When hexagonal calcium tantalum oxide CaTa4O11 in P6322 is calculated with revPBE, the unit cell volume is 427.8 Å³, the number of formula units Z is 2 and the volume per atom is 13.37 Å³.
We ran MACE-MPA-0 (machine-learned potential) on monoclinic KTlPdClBr3 in Pm and found that its unit cell volume (7 atoms) is 255.7 Å³.
When orthorhombic CsRbPdBr5Cl in Imm2 is calculated with DFT-PBEsol, the unit cell volume (Z = 2) is 559.4 Å³.
When rhombohedral Ti2CSi in R-3m is calculated with DFT-PBEsol, the unit cell volume (hexagonal axes, 12 atoms) is 153.2 Å³.
We ran DFT-r2SCAN on rhombohedral mercury aluminum bismuth oxide Hg2AlBiO6 in R3 and found that its volume of the unit cell (hexagonal axes, Z = 3) is 390.1 Å³.
We ran r²SCAN+rVV10 on trigonal Bi2TeSe in P3m1 and found that its unit-cell volume is 388.8 Å³, its number of formula units Z is 3 and its volume per atom is 32.40 Å³.
When Ti4NbC4 in I4/m is calculated with DFT-r2SCAN, the unit cell volume is 206.8 Å³ and the number of atoms in the cell is 18.
When monoclinic Ti2WS4Se2 in Cm is calculated with r²SCAN+D3(BJ), the cell volume (18 atoms) is 348.5 Å³.
We ran DFT-PBEsol on tetragonal intermetallic Pd2AuMg in P42/mmc and found that its unit cell volume (16 atoms) is 249.5 Å³.
When trigonal GaInAsSb in P3m1 is calculated with PET-OMat-S (machine-learned potential), the unit cell volume is 358.8 Å³ and the number of formula units Z is 3.
When tetragonal intermetallic LaIr2In2 in I4/mmm is calculated with r²SCAN+SOC, the cell volume is 222.1 Å³, the number of formula units Z is 2 and the volume per atom is 22.21 Å³.
When orthorhombic calcium copper oxide CaCu2O3 in Pmmn is calculated with DFT-PBEsol, the unit cell volume (Z = 2) is 145.3 Å³.
We ran MACE-MPA-0 (machine-learned potential) on LaRuIrAs2 in I-4m2 and found that its cell volume (10 atoms) is 193.0 Å³ and its volume per atom is 19.30 Å³.
When cubic magnesium indium nitride Mg3InN in Pm-3m is calculated with DFT-r2SCAN, the volume of the unit cell is 82.43 Å³ and the number of atoms in the cell is 5.
When cubic potassium bismuthide is calculated with PET-MAD-S 1.6 (machine-learned potential), the volume of the unit cell is 631.6 Å³, the number of atoms in the cell is 16 and the volume per atom is 39.47 Å³.
We ran DFT-PBEsol on orthorhombic intermetallic FeAg in Cmmm and found that its cell volume V (4 atoms) is 57.13 Å³.
We ran rVV10 on SbF3 in Cmcm (remark: doubtful: it relaxed to a cell whose proportions differ from the given one's by over 8%) and found that its unit cell volume is 227.5 Å³, its number of atoms in the cell is 16 and its volume per atom is 14.22 Å³.
When Fr2AsOF5 in I4mm is calculated with PET-MAD-S 1.6 (machine-learned potential), the unit cell volume (Z = 2) is 380.1 Å³.
We ran DFT (LDA) on monoclinic Ga4Te2SeS in Pm and found that its unit cell volume is 204.6 Å³ and its number of formula units Z is 1.
When rhombohedral Sr2NCl (strontium nitride chloride) in R-3m is calculated with DFT-PBE, the volume of the conventional unit cell (hexagonal axes, Z = 3) is 281.8 Å³ and the volume per atom is 23.48 Å³.
We ran DFT-HSE06 on cubic IrSb3 (iridium triantimonide) in Im-3 and found that its unit-cell volume (32 atoms) is 797.4 Å³.
When PdSe2 in C2/c is calculated with r²SCAN+rVV10, the volume of the unit cell (12 atoms) is 245.2 Å³ and the volume per atom is 20.43 Å³.
When Mg3Y in Pm-3m is calculated with optB88-vdW, the unit cell volume (Z = 1) is 100.5 Å³.
When hauerite (MnS2) in Pa-3 is calculated with PBE+D3, the volume of the unit cell (Z = 4) is 163.1 Å³ and the volume per atom is 13.59 Å³.
When cubic Cs16Ag8LuSc7Br48 in Fm-3m is calculated with HSEsol, the volume of the unit cell (320 atoms) is 10410 Å³ and the volume per atom is 32.52 Å³.
We ran DFT-r2SCAN on tetragonal intermetallic MoRe in P42/mmc and found that its unit cell volume (Z = 4) is 122.3 Å³.
We ran PET-OMat-S (machine-learned potential) on monoclinic ordered BaAs1.5P1.5 in Cm and found that its volume of the unit cell is 437.9 Å³ and its number of atoms in the cell is 16.
We ran DFT-r2SCAN on WPd6Pt in Amm2 and found that its cell volume V is 238.7 Å³ and its number of atoms in the cell is 16.
When tetragonal barium strontium oxide Ba4SrO5 in I4/m is calculated with DFT-r2SCAN, the cell volume V is 409.3 Å³ and the number of formula units Z is 2.
We ran PET-OMAD-S (machine-learned potential) on cubic gallium scandium nitride GaSc3N4 in P-43m and found that its unit cell volume is 107.8 Å³ and its number of formula units Z is 1.
We ran EAM (force field) on monoclinic intermetallic Pt4Cu3Al in C2/m (remark: doubtful: it relaxed to a cell whose proportions differ from the given one's by over 8%) and found that its volume of the unit cell (16 atoms) is 214.2 Å³.
When tetragonal ordered Mn2FeGe0.5Si0.5 in P-4m2 is calculated with MACE-MPA-0 (machine-learned potential), the unit cell volume is 90.71 Å³ and the number of atoms in the cell is 8.